hexagonal dicobalt silicide [P63/mmc] by PET-OMat-S (machine-learned potential) → unit cell volume (6 atoms) 64.19 Å³, volume per atom 10.70 Å³
trigonal Mg4GeSiO8 [P3m1] by LDA → unit cell volume 146.8 Å³, number of atoms in the cell 14
orthorhombic CuOsF7 [Imma] by r2SCAN+U → unit cell volume (Z = 4) 545.8 Å³, volume per atom 15.16 Å³
rhombohedral NaY(CN2)2 [R-3m] by r²SCAN → unit cell volume (hexagonal axes, Z = 3) 343.0 Å³, volume per atom 14.29 Å³